First-principles data

largely disordered RuZr on an a-Al2O3 substrate, interfacial oxygen 4.5 nm⁻² | r²SCAN with HSE06 band edges (remark: a learned potential made the glass; doubtful) | p-type Schottky barrier height: 4.657 eV
cubic perovskite RbHgF3 (Pm-3m, cubic) | r²SCAN | n-type DOS effective mass: 0.37 m₀ | effective density of states in the conduction band at 300 K: 5.6e+18 cm⁻³ | effective hole mass: 0.88 m₀ | mh* (DOS): 6.1 m₀ | effective density of states for holes at T = 300 K: 3.8e+20 cm⁻³ | ΔE(VB1–VB2): 0.00 eV
Zr5N6 (R-3m, rhombohedral) | PBEsol | theoretical energy band gap: 0.00 eV
UIBr2 (Cmcm, orthorhombic) | r²SCAN+rVV10 | theoretical energy band gap: 0.64 eV
Rb2CdSnBr6 (R-3, rhombohedral) | r²SCAN with spin–orbit coupling | r2SCAN-calculated gap including spin-orbit effects: 1.86 eV
KCuPuBr5 (C2/c, monoclinic) | r²SCAN+rVV10 | energy above hull (E_hull): 70 meV atom⁻¹ | atomisation energy per atom: 3.53 eV/atom | D_calc: 4.73 g/cc | SOC-corrected formation energy: -1.490 eV/atom
Y2CrS4 (Pca21, orthorhombic) | r²SCAN | formation energy per atom: -1.95 eV/atom
LiInUBr6 (P-31c, trigonal) | r²SCAN+U | unsigned quadrupole coupling constant (QCC) of In: 17.8 MHz | In NQR frequency ν_NQR (highest line): 2.97 MHz | electric field gradient (EFG) Vzz at bromine nuclei: 8.97 ×10²¹ V/m² | bromine electric field gradient (EFG) asymmetry parameter: 0.92 | unsigned quadrupole coupling constant (QCC) of Br: 66.9 MHz | Br NQR frequency ν_NQR (highest line): 37.9 MHz
PbTbCuSe3 (Pnma) | r²SCAN | mean atomic volume: 24.4 Å³/atom
Hf3V8Mo (P3m1, trigonal) | r²SCAN | reflectance at 450 nm: 62 % | reflectance at 550 nm: 63 % | reflectance at 633 nm: 63 % | reflectance at 650 nm: 64 %
Cu2U3S7 (P63, hexagonal) | r²SCAN | energy above hull (E_hull): 0.0 meV atom⁻¹ | atomisation energy per atom: 5.22 eV/atom | D_calc: 7.45 g/cc | SOC-corrected formation energy: -1.481 eV/atom
TiRhPtZn (I-4m2, tetragonal), (100) facet, 6.0 Å thin film | HSE06 | density of states within about 0.2 eV of the Fermi energy: 0.595 states/eV per atom
La4ZnTe3 (Cmmm) | r²SCAN+rVV10 | unscreened plasma frequency: 2.06 eV | r.m.s. Fermi speed: 3.39 ×10⁵ m/s | bulk resistivity × electron mean free path: 42.1 ×10⁻¹⁶ Ω m² | lowest plasma frequency ωp: 1.78 eV | maximum plasma frequency: 2.52 eV | resistivity–mean free path product along the best axis: 31.3 ×10⁻¹⁶ Ω m²
GeAsS (Pnna, orthorhombic), P replacing S | r²SCAN+rVV10 with HSE06 band edges | E_ZPL (electron capture, initial charge 0): 1.44 eV | structural relaxation energy after a defect of charge 0 captures an electron: 0.20 eV | avg. phonon energy (e⁻ capture at q = 0): 29 meV | lower bound on the HR factor for electron capture at charge 0: 7.0 | classical electron capture barrier for charge state 0: 1.87 eV | peak photon energy emitted if electron capture by the 0 charge state is radiative: 1.23 eV
Co2Ti3P6TeO24 (R3, rhombohedral) | r²SCAN+U | modulus of rigidity: 55.6 GPa | E-modulus: 141 GPa | Poisson ratio: 0.27 | D_calc: 3.57 g/cc | bulk modulus of elasticity: 97.2 GPa | Ranganathan–Ostoja-Starzewski anisotropy index: 0.24
Na3Cr3USe8 (R-3m, rhombohedral) | r²SCAN | n-type DOS effective mass: 1.7 m₀ | effective density of states in the conduction band at 300 K: 5.8e+19 cm⁻³ | spacing of the two lowest conduction bands in the spin channel of the CBM: 0.03 eV | energy of the opposite-spin conduction band minimum above the CBM: 0.94 eV | effective hole mass: 3.7 m₀ | mh* (DOS): 4.7 m₀